Calculated properties

formula; space group; case; functional; remark; result
BrH2ISr2; P4mm, no. 99; -; r2SCAN+rVV10; -; "I NQCC (absolute value) 38.7 MHz; maximum iodine nuclear quadrupole resonance (NQR) frequency 11.6 MHz; Vzz at the Br nucleus -5.11 ×10²¹ V/m²; asymmetry parameter of the electric field gradient at Br 0.00; Br NQCC (absolute value) 38.1 MHz; maximum bromine nuclear quadrupole resonance (NQR) frequency 19.1 MHz"
Cu2Ga2Pt2Zn; C2/m, no. 12; -; r2SCAN; -; "Vzz at the Cu nucleus -2.62 ×10²¹ V/m²; asymmetry parameter of the electric field gradient at Cu 0.85; Cu NQCC (absolute value) 13.9 MHz; maximum copper nuclear quadrupole resonance (NQR) frequency 7.77 MHz; Vzz at the Zn nucleus -4.30 ×10²¹ V/m²; asymmetry parameter of the electric field gradient at Zn 0.72"
B2La3Ni7; R-3m, no. 166; -; r2SCAN; -; average imaginary part of the interband relative permittivity (800–2500 nm) 37
Ba2Rh3IrGe4; P-4m2; (100) surface, ending in BaRhIrGe2 over BaRh2Ge2 and, on the other side, ending in BaRh2Ge2 over BaRhIrGe2; r2SCAN; -; "mean specific surface energy 1.34 J/m^2; average tensile surface stress (τ11 + τ22)/2 0.6 N/m"
CdO4Sn3; I4mm, no. 107; pressurized to 4 GPa; HSE06+D3; -; calculated smallest direct gap 1.643 eV
IrLaNP; P4/nmm, no. 129; -; r2SCAN; -; "optical dielectric constant (real part, 633 nm) 9.8; imaginary part of the relative permittivity at 633 nm 12"
Bi2Ti; Fddd, no. 70; -; r2SCAN; -; bulk modulus B 79 GPa
β-O2Pt; Pnnm, no. 58; 600 K; r2SCAN; -; "κph 53 W/(m·K); kL (no isotope scattering) 54 W/(m·K); lattice thermal conductivity of a polycrystal with 100 nm grains 29 W/(m·K); thermal diffusivity α (lattice only) 15 mm²/s; constant-volume volumetric heat capacity ρc_v 3.49 MJ/(m³ K); heat-capacity-weighted anharmonic linewidth (% of frequency) 0.63"
Fm-3m Pt (110) on a P-3m1 La2O3 (0001) substrate, fit 3; -; -; r2SCAN+rVV10 with HSE06 band edges; this method failed a lab check: a barrier's change between two metals on one substrate; "Schottky barrier height for electrons 2.85 eV; Schottky barrier height for holes 2.42 eV"
Rb3S4Ta; I-43m, no. 217; keeping the Rb3TaSe4 lattice; SCAN; -; electron effective mass m* 0.93 mₑ
stannite CuGaSe4Zn2; I-42m, no. 121; -; r2SCAN + spin-orbit coupling; The undoped crystal's own electrons and holes change the coefficient by 10 μV/K or more up to 10¹⁸ per cm³ at 900 K, and the second set's often at heavier doping and lower temperature too. Those values hang on the gap, and on giving electrons and holes the same relaxation time. r2SCAN usually makes a gap too narrow. HSE06 gives these bands a gap of 1.73 eV; "intrinsic Saa(600 K) -658 uV/K; intrinsic Saa(900 K) -432 uV/K; undoped thermopower at 600 K with ∇T along c -647 uV/K; undoped thermopower at 900 K with ∇T along c -434 uV/K"
F4HP; P21/c, no. 14; v_{H}[0] center, μ_H at the H-rich limit; r2SCAN+rVV10; -; "formation energy before geometry optimization 1.77 eV; net moment change 1 μB"
CMgN2; P63/mmc, no. 194; Sc_{Mg} center, at the chemical potential limit most favorable to the defect; r2SCAN with HSE06 band edges; further charges may be stable; E_form (EF at midgap) 1.46 eV
GeAsSe; Pnna; -; Boltzmann equation in r2SCAN+rVV10; -; "ratio of coherence conductivity κc to total lattice thermal conductivity κL at room temperature (BTE with the r2SCAN functional) 3.24 %; r2SCAN Boltzmann-transport lattice thermal conductivity anisotropy (highest/lowest direction) at room temperature 6.61; lowest directional κL at room temperature (r2SCAN, phonon BTE) 0.79 W/(m·K); ⟨Γ/ω⟩ (phonon BTE, r2SCAN, 300 K) 0.79 %; average κL at room temperature (BTE, r2SCAN) 3.60 W/(m·K)"
Ag2AsCuS4; I-4, no. 82; -; PET-OMAD-S (machine-learned potential); -; "arithmetic mean of the Voigt and Reuss shear moduli 16.38 GPa; E_Hill 45.51 GPa; second-order elastic constant C11 87.19 GPa; second-order elastic constant C12 65.15 GPa; second-order elastic constant C13 61.77 GPa; second-order elastic constant C33 72.87 GPa"
CuGa2; I4/mcm, no. 140; -; r2SCAN; -; "interband part of Im ε(ω) at a photon energy of 0.5 eV 58; interband part of Im ε(ω) at a photon energy of 0.75 eV 36; interband part of Im ε(ω) at a photon energy of 1 eV 31; interband part of Im ε(ω) at a photon energy of 1.25 eV 26; interband part of Im ε(ω) at a photon energy of 1.5 eV 28; interband part of Im ε(ω) at a photon energy of 2 eV 31"